{"compound": "MgPd₂Ga", "space_group": "No. 123", "method": "SevenNet-0 (machine-learned potential)", "bulk modulus [GPa]": 124}
{"compound": "La₂AsS", "space_group": "No. 123", "method": "r2SCAN+rVV10", "bulk modulus [GPa]": 79}
{"compound": "Y₄As₂PSe", "space_group": "No. 10", "method": "r2SCAN meta-GGA", "bulk modulus [GPa]": 85}
{"compound": "MgZr₃N", "space_group": "No. 221", "method": "DFT-LDA", "bulk modulus [GPa]": 144}
{"compound": "Ca₃LaCr₂Ti₂O₁₂", "space_group": "No. 1", "method": "r2SCAN+U", "bulk modulus [GPa]": 190}
{"compound": "MnAsO4", "space_group": "P21/c", "method": "r2SCAN+U", "bulk modulus [GPa]": 73}
{"compound": "Hf4S", "space_group": "P2/c", "method": "r2SCAN meta-GGA", "bulk modulus [GPa]": 122}
{"compound": "ordered Mg₀.₅Hg₀.₅Se₀.₅Te₀.₅", "space_group": "No. 8", "method": "GGA-PBEsol", "bulk modulus [GPa]": 42}